DFT results

r2SCAN+rVV10 with HSE06 band edges gives a TiO2(101) [P4_2/mnm]/MgV2O6(001) [C2/m] stack a valence band lineup (TiO2 measured from MgV2O6) of 1.69 eV and a conduction band lineup (TiO2 measured from MgV2O6) of 1.09 eV. r2SCAN+rVV10 predicts that InGaGeF6 in P3m1, trigonal has an average electron effective mass of 1.10 m0. DFT-PBEsol predicts that chlorine replacing selenium in Co2AuSe4 in I4_1/amd, tetragonal (1 of 16 replaced) has a lattice parameter a of 7.138 Å, a lattice constant c of 10.10 Å, a ⟨d_NN⟩ (dopant site, 4-fold coordination) of 2.453 Å and a per-atom volume change ΔV/V_0 of 0.160 %. Experimentally, unstrained ZnTe (cubic, F-43m) has a band gap of 2.2 eV (298 K). DFT-HSE06 gives zinc-blende ZnTe (strained +3.6% in shear between [110] and [001]) a calculated band gap of 2.02 eV. DFT-r2SCAN gives NaCoZnH6 in P312, trigonal a calculated minimum vertical gap between the valence and conduction bands of 2.10 eV. r2SCAN+rVV10 predicts that molybdomenite (lead selenite) has a root-mean-square displacement of Pb along one axis at 0 K of 0.039 Å, a root-mean-square displacement of Se along one axis at 0 K of 0.041 Å and a root-mean-square displacement of O along one axis at 0 K of 0.069 Å. DFT-r2SCAN predicts that CaNi2Cu in R-3m, rhombohedral has a D(E_F) of 0.62 per eV per atom. DFT-PBEsol predicts that RbNiPF6 in P3, trigonal has a lowest zone-center optical phonon frequency (negative if imaginary) of 42.37 1/cm.